Compound; Symmetry; System; Theory; Remark; Result
Ca3Pt3Ga8; C2/m, no. 12; -; r2SCAN; -; "minimum platinum–gallium bond distance d_min 2.53 Å; minimum calcium–gallium bond distance d_min 2.98 Å"
NaO3; Imm2; (010) surface, 10.8 Å film; HSE03; doubtful: it includes the strain energy of another functional's geometry; surface energy per unit area 0.5 J m⁻²